Computed values

We ran r2SCAN+rVV10 on tetragonal Ca4GeTe2 (space group I-42d) and found that its net moment is 0.00 μB/formula unit.
We ran DFT-r2SCAN on tetragonal AlCo4Mn2Ge (space group P4/mmm) (remark: another spin order may be lower) and found that its net moment is 9.13 μB/formula unit.
When HfPd4PtAu4 (space group Cmmm) is calculated with DFT-r2SCAN, the net moment is 0.00 μB/formula unit.
When monoclinic ZrScSrAs3 (space group P2_1/m) is calculated with SCAN, the net moment is 0.00 μB/formula unit.
When monoclinic MgLaSiO4F (space group C2/c) is calculated with DFT-r2SCAN, the net moment is 0.00 μB/formula unit.
We ran DFT (LDA) on tetragonal NiCoFe (space group I4mm) and found that its net moment is 4.72 μB/formula unit.
We ran r2SCAN+rVV10 on monoclinic ScGeF7 (space group P2_1) and found that its net moment is 0.00 μB/formula unit.
We ran DFT-r2SCAN on monoclinic ZnGeF4 (space group P2_1) and found that its net moment is 0.00 μB/formula unit.
When orthorhombic InCsO2 (space group Pnma) is calculated with DFT-r2SCAN, the net moment is 0.00 μB/formula unit.
We ran DFT-PBEsol on cubic TiBr2 (space group Fm-3m) (remark: another spin order may be lower) and found that its net moment is 2.00 μB/formula unit.
When trigonal Ga3NiCo (space group P3m1) is calculated with DFT-r2SCAN, the net moment is 0.00 μB/formula unit.
We ran r2SCAN+rVV10 on NiBTe3 (space group C2/m) and found that its net moment is 0.00 μB/formula unit.